First-principles data

At the r²SCAN level, Fr2TlF4 (I4/mmm) shows a computed E_gap with SO coupling of 0.00 eV.
At the r²SCAN level, Au4ScHfMg2Sr2 (No. 21) (keeping the Sr2Mg2HfScPt4 lattice) (remark: without LO-TO splitting) shows a highest phonon wavenumber at q = 0 (without LO–TO splitting) of 306 1/cm.
According to r²SCAN, Rh2Pd7 (P-31m) has a DOS near EF (about ±0.2 eV) of 1.943 states/eV per atom.
At the r2SCAN with HSE06 band edges level, titanium replacing aluminum in Al2C3N6 (No. 167) (in equilibrium with the competing phases the host would decompose into) shows an E_form (EF at midgap) of 0.81 eV.